Computed values

Formula & Symmetry & Functional & CIELAB a* − b* \\
\hline
rhombohedral NiCu$_{3}$Ga$_{4}$Al$_{4}$ & R3m, rhombohedral & r2SCAN & 4.0 \\
rhombohedral Sb$_{3}$Te$_{2}$ & R$\bar{3}$m, rhombohedral & r2SCAN+rVV10 & 1.7 \\
tetragonal Fe$_{6}$IrSi & P4/mmm, tetragonal & r2SCAN & -3.6 \\